DFT results

CoNb2S4 (space group Pnnm) by r²SCAN => net magnetic moment μ 0.0 Bohr magnetons per atom
Zn11Fe2O14 (space group P2/m) by r2SCAN+U => net magnetic moment μ 0.0 Bohr magnetons per atom